{"formula": "ordered Mg0.75Hg0.25Se", "sg": "P-43m, no. 215", "xc": "HSE06", "calculated least direct gap [eV]": 2.33}
{"formula": "Be4S5", "sg": "C2/c, no. 15", "xc": "HSE06", "calculated least direct gap [eV]": 3.66}
{"formula": "copper stannate (CuSnO3)", "sg": "Cc, no. 9", "xc": "r²SCAN+rVV10", "calculated least direct gap [eV]": 0.86}
{"formula": "BaV3O8", "sg": "P-1, no. 2", "xc": "HSE06", "calculated least direct gap [eV]": 2.77}
{"formula": "Ba3Te2Se", "sg": "Immm, no. 71", "xc": "HSE06", "calculated least direct gap [eV]": 2.64, "calculated band gap with spin-orbit coupling [eV]": 2.10, "calculated least direct gap with spin-orbit coupling [eV]": 2.50}
{"formula": "GaAl(H2S)BrCl5·H2O", "sg": "P-1, no. 2", "xc": "HSE06", "calculated least direct gap [eV]": 5.48}
{"formula": "K2TlF3", "sg": "C2/m, no. 12", "xc": "HSE06", "calculated least direct gap [eV]": 5.11, "calculated band gap with spin-orbit coupling [eV]": 4.75, "calculated least direct gap with spin-orbit coupling [eV]": 4.94}
{"formula": "LiCu2Si3P3S3", "sg": "P31m, no. 157", "xc": "r2SCAN", "calculated least direct gap [eV]": 1.14}